Calculations on rhombohedral ordered ZnS₀.₈Se₀.₂ (space group #160) with PBEsol yield a bulk modulus of 76 GPa.
Calculations on SrAgAl3 (space group Cmcm) with r2SCAN yield a bulk modulus of 64 GPa.
Calculations on trigonal Ga₂CrMo₃C₂ (space group #156) with r2SCAN yield a bulk modulus of 189 GPa.
With r2SCAN, we obtain for rhombohedral BeP₂N₄ (space group #148) a bulk modulus of 238 GPa.
Calculations on tetragonal Al₂VTa (space group #123) with r2SCAN yield a bulk modulus of 152 GPa.
Calculations on orthorhombic ZnCaSiO₄ (space group #63) with r2SCAN yield a bulk modulus of 130 GPa.
With r²SCAN+rVV10, we obtain for monoclinic NpSc₂K₂Se₆ (space group #12) a bulk modulus of 35 GPa.
Calculations on KLaSiS4 (space group P21) with r²SCAN+rVV10 yield a bulk modulus of 25 GPa.
With PBEsol, we obtain for trigonal Ni₉Pt₂Co (space group #164) a bulk modulus of 238 GPa.
With r2SCAN, we obtain for trigonal Al₂ZnAu₂Y (space group #164) a bulk modulus of 103 GPa.
Calculations on tetragonal NiCo₂W (space group #139) with r2SCAN yield a bulk modulus of 217 GPa.
Calculations on tetragonal RuFeCaP₂ (space group #119) with r2SCAN yield a bulk modulus of 97 GPa.
With r2SCAN, we obtain for monoclinic In₅Rh₂Sc₄ (space group #10) a bulk modulus of 79 GPa.
Calculations on orthorhombic InY₃N₄ (space group #65) with r2SCAN yield a bulk modulus of 169 GPa.
With MACE-MPA-0 (machine-learned potential), we obtain for cubic Al₇Cd (space group #225) a bulk modulus of 79 GPa.
With r2SCAN, we obtain for tetragonal Ga₂Ni₉Cr (space group #123) a bulk modulus of 203 GPa.